Formula & Space group & Case & Method & Result \\
\hline
YSc3 & P63/mmc & - & r2SCAN & magnetic moment at the Y site 0.33 Bohr magnetons; magnetic moment at the Sc site 0.47 Bohr magnetons \\
Pb2PaVO6 & P21/c & - & r2SCAN & Néel temperature 24 K; mean-field critical temperature 37 K; T$_{CW}$ -31 K; magnon bandwidth 10 meV; maximum magnon velocity 6.9 km s⁻¹; slowest spin-wave velocity v$_{sw}$ 1.9 km s⁻¹ \\
Ga$_{12}$La$_{2}$Rh & No. 125 & - & r2SCAN & (ρλ)_max (worst transport axis) 79.1 ×10⁻¹⁶ Ω m² \\
Al$_{2}$Ti$_{2}$W & No. 12 & (001) plane strained biaxially by +1.2% & HSE06 & DOS within ~0.2 eV of E$_{F}$ 0.370 states/eV per atom; total energy per atom referenced to zero strain 4.388 meV atom⁻¹; avg. in-plane stress (+ = tension) 3.644 GPa \\
GaP$_{3}$Sr$_{3}$ & No. 64 & - & r2SCAN and r2SCAN+rVV10 & static dielectric constant 16.1 \\
NaTl & P63/mmc & - & r2SCAN & Tl 6s PDOS at E$_{F}$ (states/eV/Tl atom) 0.036; Tl 6p PDOS at E$_{F}$ (states/eV/Tl atom) 0.27 \\
S$_{5}$Sm$_{2}$Th & No. 62 & evaluated at temperature T = 300 K & r2SCAN & κ$_{L}$ along a in a single 100 nm grain 1.2 W/m-K; κ$_{L}$ ∥ b (within one 100 nm grain) 1.5 W/m-K; lattice thermal conductivity along the c axis within a single 100 nm grain 1.4 W/m-K \\
Fe$_{7}$Ge$_{6}$Zr$_{4}$ & No. 229 & - & r2SCAN & Zr 4d PDOS at E$_{F}$ (states/eV/Zr atom) 0.28; Fe 3d PDOS at E$_{F}$ (states/eV/Fe atom) 0.57; Ge 4s PDOS at E$_{F}$ (states/eV/Ge atom) 0.009; Ge 4p PDOS at E$_{F}$ (states/eV/Ge atom) 0.12 \\
GeInNa & No. 216 & neutral germanium vacancy (VGe), 24-atom cell, chemical potentials of the pure elements & r2SCAN+SOC & E$_{f}$ 0.79 eV \\
O$_{6}$Se$_{2}$Sn & No. 14 & substitutional chlorine impurity at the oxygen site (ClO), 4e site, x = 0.08, y = 0.06, z = 0.74, in the growth limit that most favours the defect & r2SCAN with HSE06 band edges & formation energy (E$_{F}$ = E$_{g}$/2) 1.83 eV \\
OsRu$_{3}$ & No. 194 & - & r2SCAN & G 228 GPa; Young's modulus 564 GPa \\
MnNb$_{5}$ & No. 123 & +2% [100] uniaxial strain, lateral dimensions fixed & PET-OMat-S (machine-learned potential) & total energy per atom referenced to zero strain 5.706 meV atom⁻¹; uniaxial normal stress (compression negative) 5.257 GPa \\